First-principles data

HSEsol predicts that Li2ZnGeSe4 (space group Pc) has a unit cell volume of 365.6 Å³ and a number of atoms in the cell of 16.
revTPSS predicts that scacchite (MnCl2) (space group R-3m, No. 166) has a cell volume (hexagonal axes) of 259.4 Å³, a number of formula units Z of 3 and a volume per atom of 28.82 Å³.
DFT-r2SCAN predicts that Mn2TiVO6 (space group Pc) has a unit cell volume (Z = 2) of 200.8 Å³.
r²SCAN+rVV10 gives La2SnO5 (space group Pna21) a cell volume of 457.3 Å³, a number of atoms in the cell of 32 and a volume per atom of 14.29 Å³.
DFT-PBEsol predicts that InAlNSb (space group P3m1, No. 156) has a conventional cell volume of 85.46 Å³ and a number of atoms in the cell of 4.
DFT-HSE06 predicts that the Lu-Mg-Sn compound LuMgSn2 (space group P4/nmm, No. 129) has a unit cell volume (Z = 2) of 194.1 Å³.
DFT (LDA) predicts that the V-Cr-Pt compound VCrPt6 (space group P4/mmm, No. 123) has a unit-cell volume of 113.1 Å³, a number of atoms in the cell of 8 and a volume per atom of 14.14 Å³.
DFT-r2SCAN gives PtCu3 (space group Pm-3m) a cell volume of 50.20 Å³ and a number of formula units Z of 1.